r2SCAN run on orthorhombic MgSb2S4 [#62] finished: magnetic moment = 0.00 μB per formula unit
r2SCAN+rVV10 run on hexagonal lanthanum ruthenium iodide (La2Ru2I) [#194] finished: net moment per formula unit = 1.27 μB
r2SCAN run on trigonal InGeRuO6 [#149] finished: net moment m per formula unit = 0.00 Bohr magnetons
HSE06 run on Co6In5Al [Cmmm] (remark: another spin order may be lower) finished: net magnetic moment = 7.87 μB per formula unit
r2SCAN run on IrWO4 [I41md] (remark: doubtful; another spin order may be lower) finished: net moment per formula unit = 1.00 μB
r2SCAN run on cubic titanium vanadium oxide (TiV2O4) [#227] finished: total magnetic moment per formula unit = 0.00 μB
HISS run on tetragonal Fe3Pd4Ni intermetallic [#139] (remark: another spin order may be lower) finished: net moment per formula unit = 12.15 μB
r2SCAN run on triclinic scandium titanium nitride (ScTi5N4) [#2] finished: total spin moment = 0.00 μB/formula unit
r2SCAN run on orthorhombic barium titanium vanadium oxide (Ba5Ti4VO15) [#65] (remark: another spin order may be lower) finished: net moment m per formula unit = 1.0 Bohr magnetons
r2SCAN run on cubic CaAg2Tl intermetallic [#225] finished: total spin moment = 0.00 μB/formula unit
r2SCAN+rVV10 run on triclinic cesium lithium neptunium sulfide (Cs2LiNp3S8) [#1] finished: magnetic moment = 8.00 μB/formula unit
r2SCAN run on tetragonal CuMn3Po4 [#129] finished: net moment m per formula unit = 0.00 Bohr magnetons